Compound; Symmetry; System; Functional; Remark; Result; observed
BaO₂Zn; Pna2₁; -; r²SCAN; -; ρ 5.71 g/cc; -
N₃OSc₄; Cmmm; no spin; r²SCAN; -; "ρ 4.39 g/cc; cohesion energy 6.68 eV per atom; DOS at E_F 0.166 per eV per atom"; -
AlWO4; C2/m; -; r²SCAN; -; "ρ 7.69 g/cc; signed distance to the hull of all other phases (positive above) -16 meV/atom; cohesion energy 6.53 eV per atom"; density = 7.69 g/cm³ (single crystal)
CoGaNiV; F-43m; -; r²SCAN; -; "ρ 8.261 g/cc; mean distance to the closest neighbouring atom 2.496 Å; lattice parameter along the a axis 5.765 Å; mean distance between the nickel site and the 8 closest atoms 2.496 Å"; -
MgO₉Sr₃Ta₂; P-3m1; -; r²SCAN; -; "ρ 6.84 g/cc; signed distance to the hull of all other phases (positive above) 10 meV/atom; cohesion energy 6.55 eV per atom"; -
YHf2Zr10C8O8; R-3m; -; r²SCAN; -; "ρ 6.51 g/cc; signed distance to the hull of all other phases (positive above) 120 meV/atom; cohesion energy 7.52 eV per atom; DOS at E_F 0.12 per eV per atom"; -
Cu₂₀Fe₂O₁₃; C2; -; r²SCAN+U; -; "ρ 5.69 g/cc; signed distance to the hull of all other phases (positive above) 40 meV/atom"; -
amorphous 86.9Ta₂O₅-13.1GeO₂ (mol%); -; -; r²SCAN+rVV10; a learned potential made the glass; "mass density 7.319 g/cc; modulus of elasticity in tension 98.148 GPa; average cation coordination number 5.589; mean bond length ⟨d⟩ 1.947 Å; formation energy relative to the pure elements -2.944 eV per atom"; -
MgNiO₄Zr; P2/c; -; r²SCAN+U; -; "ρ 5.03 g/cc; signed distance to the hull of all other phases (positive above) 121 meV/atom"; -
C₁₇Cr₁₈Ge₁₈V₁₈; P-3m1; no spin; r²SCAN; -; "ρ 6.88 g/cc; cohesion energy 5.09 eV per atom; DOS at E_F 0.759 per eV per atom"; -
Cu₉Ga₂IrPt₄; Cmmm; -; r²SCAN+rVV10; -; "ρ 13.58 g/cc; signed distance to the hull of all other phases (positive above) 74 meV/atom; cohesion energy 4.92 eV per atom; DOS at E_F 0.33 per eV per atom"; -
Y2Ti(AsF6)4F6; C2/m; -; r²SCAN; -; "ρ 3.43 g/cc; signed distance to the hull of all other phases (positive above) 12 meV/atom; cohesion energy 4.27 eV per atom"; -
TiPtGeSi; Pm; -; GGA-PBEsol; -; "ρ 9.228 g/cc; mean distance to the closest neighbouring atom 2.525 Å; lattice parameter along the a axis 6.119 Å; lattice constant b 3.079 Å; c 6.566 Å; lattice angle β of the conventional cell 91.66 deg"; -
ClScTe; Pmmn; -; optB86b-vdW; -; "ρ 4.06 g/cc; signed distance to the hull of all other phases (positive above) 40 meV/atom"; -
CaLaPd₄Si₄; P4/mmm; -; r²SCAN; -; "ρ 6.66 g/cc; signed distance to the hull of all other phases (positive above) 3 meV/atom; cohesion energy 4.99 eV per atom; DOS at E_F 0.51 per eV per atom"; -
amorphous 82.1Ta₂O₅-6.6La₂O₃-11.3HfO₂ (mol%); -; -; r²SCAN+rVV10; a learned potential made the glass; mass density 7.67 g/cc; -